Calculated properties

BaGa₃Sn in I4mm was studied in r²SCAN, where its total moment μ_tot equals 0.00 μB per formula unit.
FeMnPtAu₅ in Pmm2 was studied in HISS (remark: another spin order may be lower), where its total magnetic moment per formula unit equals 8.42 Bohr magnetons.
Within r2SCAN+U, ZrWO4 in I41/amd is found to have a total spin moment of 2.00 μB/formula unit.
Within r²SCAN, Li₂BeP₄O₁₂ in P4̄2₁c is found to have a magnetic moment of 0.00 μB/formula unit.
Within PBEsol, Fe₃Pd in P3̄m1 (remark: another spin order may be lower) is found to have a net magnetic moment of 8.33 μB per formula unit.
Li2YAl in Cmcm was studied in PBE, where its magnetic moment per formula unit equals 0.00 μB.
Within PBE+D3(BJ), NbVW₂S₄Se₄ in P6̄m2 (remark: another spin order may be lower) is found to have a magnetic moment of 0.74 μB/formula unit.
Within r²SCAN, Pt₄Ga₃ in P4/mmm is found to have a total spin moment of 0.00 μB per formula unit.